Calculated properties

- Al3PAsSb [P3m1], +2.4% biaxial strain in the (11-20) plane: DFT (r2SCAN) (remark: without LO-TO splitting) highest phonon wavenumber at q = 0 (without LO–TO splitting) 410 cm-1
- BiY3S6 [R-3, no. 148]: r2SCAN+rVV10 energy above hull (E_hull) 66 meV per atom, cohesive energy per atom 5.27 eV/atom, ρ_calc 4.25 g/cm³, ΔH_f (incl. SOC) -1.831 eV/atom
- SnPd5Hf [P4/mmm, no. 123]: DFT (r2SCAN) (remark: metallic, and in good metals electrons carry most of the heat) bulk modulus divided by modulus of rigidity 2.71, longitudinal wave speed c_L 4.54 km/s, sound velocity v_T (shear mode) 2.26 km/s, Debye sound velocity v_D 2.53 km/s, Debye temp. 292 K, κ_L,min 0.76 W/(m·K)
- Au2CuSb2Sn [R3m, no. 160]: DFT (r2SCAN) (remark: doubtful: it relaxed to a cell whose proportions differ from the given one's by over 8%) formation energy per atom 0.1 eV/atom
- GeAs4STe6 [P-3m1, no. 164], keeping the GeSb4STe6 lattice: DFT (LDA) N(E) within ~0.4 eV of E_F 0.249 states/eV per atom
- MnCu2GeS4 [I-42m, no. 121]: r2SCAN and HSE06 maximum polar-mode LO frequency ω_LO 387 cm-1
- NaP15 [P-1, no. 2], n-type carriers: r2SCAN+SOC largest ratio of power factor to scattering time at 300 K 7.9 ×10¹⁰ W/(m K² s), largest ratio of power factor to scattering time at 600 K 17 ×10¹⁰ W/(m K² s), largest ratio of power factor to scattering time at 900 K 25 ×10¹⁰ W/(m K² s)
- PrMo6Se8 [R-3]: DFT (r2SCAN) K_0 76 GPa